By experiment, one obtains for Ge a bulk modulus of 75 GPa.
By experiment, one obtains for MgSiO3 (powder, tetragonal garnet, K' assumed 4) a bulk modulus of 161 GPa.
Measurements on Fe (80 K) yield a bulk modulus of 172 GPa.
By experiment, one obtains for PbCl2 (orthorhombic, adiabatic, Hill average of single-crystal constants, 298 K) a bulk modulus of 29 GPa.
Measurements on Mn0.9Mg1.1Si2O6 (P21/c, kanoite) yield a bulk modulus of 117 GPa.
By experiment, one obtains for CaMgSi2O6 (diopside, K' assumed 4) a bulk modulus of 122 GPa.
Measurements on Ta (isothermal, pressure derivative fixed from ultrasonics) yield a bulk modulus of 194 GPa.
Measurements on Xe (solid, 0 K) yield a bulk modulus of 3.6 GPa.